Ti3Si2 [P6322] / r2SCAN / unit cell volume (Z = 16) 1218 Å³ / volume per atom 15.22 Å³
ordered Zn0.25Cd0.75O [Pm-3m, cubic] / revPBE / unit cell volume 105.8 Å³ / number of atoms in the cell 8
ordered Cd0.375Zn0.625Se0.5Te0.5 [R3m, rhombohedral] / PET-OMAD-S (machine-learned potential) / unit cell volume (hexagonal axes) 1312 Å³ / number of atoms in the cell 48
LaScAg2 [Fm-3m] / PBE / unit cell volume (16 atoms) 392.3 Å³ / volume per atom 24.52 Å³
hcp Ag / EAM (force field) / unit cell volume 34.00 Å³ / number of atoms in the cell 2
CrTe3Zn2 [Imm2, orthorhombic] / PBE / unit cell volume 358.5 Å³ / number of atoms in the cell 12
hexagonal B2Ta / PET-OMATPES (a learned potential that was trained on r2SCAN), at its own relaxed structure and not DFT's / unit cell volume (Z = 1) 27.45 Å³ / volume per atom 9.150 Å³
AlInS4Zn [Imma, orthorhombic] / r2SCAN+rVV10 / unit cell volume 547.1 Å³ / number of formula units Z 4
Hf3Fe4Al [R-3m] / PBEsol / unit cell volume (hexagonal axes) 334.3 Å³ / number of formula units Z 3
Co7Cu [Fm-3m, cubic] / r2SCAN / unit cell volume (Z = 4) 348.6 Å³
CO2 [R-3c, rhombohedral] / BLYP+D3 / unit cell volume (hexagonal axes, Z = 24) 962.3 Å³
Ge3Sc2Se2Te4 [R3m] / rVV10 / unit cell volume (hexagonal axes) 928.7 Å³ / number of atoms in the cell 33
AuBa2FO2 [R-3m, rhombohedral] / optB86b-vdW / unit cell volume (hexagonal axes) 397.1 Å³ / number of atoms in the cell 18
Hg3Mg4S6Se [R3m, rhombohedral] / r2SCAN / unit cell volume (hexagonal axes, Z = 3) 1032 Å³
Co5F16Na3 [P-1, triclinic] / r2SCAN+U / unit cell volume 293.3 Å³ / number of atoms in the cell 24
ThPt2Si2 [P4/nmm] / r2SCAN / unit cell volume (Z = 2) 179.2 Å³